* C₈H₂₄Cl₄N₂Pd (P4₂/mnm, tetragonal): r²SCAN+rVV10 N-site V_zz -0.018 ×10²¹ V/m², N quadrupolar asymmetry parameter η_Q 0.00, magnitude of the N quadrupole coupling constant 0.0091 MHz, highest N NQR frequency 0.0068 MHz, C-site V_zz 4.15 ×10²¹ V/m², C quadrupolar asymmetry parameter η_Q 0.04